Computed values

ordered CdTe$_{0.8}$Se$_{0.2}$ (I-4, tetragonal) by r2SCAN+rVV10 => electron mass in the lightest direction 0.10 mₑ, electron mass in the heaviest direction 0.10 mₑ, electrons' distance to the next band at their edge 3.11 eV, electrons' least distance to the next band, among the states near their edge 2.91 eV, distance from the electrons' edge to the other spin's 0.00 eV, hole mass in the lightest direction 0.63 mₑ